First-principles data

AgHg2BSe4 [I-4]; r2SCAN+rVV10; relative area of the {001} form in the equilibrium morphology 0.0 %
ordered HgTe0.75Se0.25 [P-4m2]; r2SCAN+rVV10; relative area of the {001} form in the equilibrium morphology 15.2 %
HgInP2 [P-4m2], face: (0 0 1); r2SCAN+rVV10; relative area of the {001} form in the equilibrium morphology 0.0 %